DFT results

Calculations on CuSe₃TeTl [Cmcm, orthorhombic] with r²SCAN+rVV10 yield a states at the Fermi level per eV per atom of its element (Tl 6s) of 0.079, a states at the Fermi level per eV per atom of its element (Tl 6p) of 0.063, a states at the Fermi level per eV per atom of its element (Cu 3d) of 0.42, a states at the Fermi level per eV per atom of its element (Te 5s) of 0.066, a states at the Fermi level per eV per atom of its element (Te 5p) of 0.19 and a states at the Fermi level per eV per atom of its element (Se 4p) of 0.34.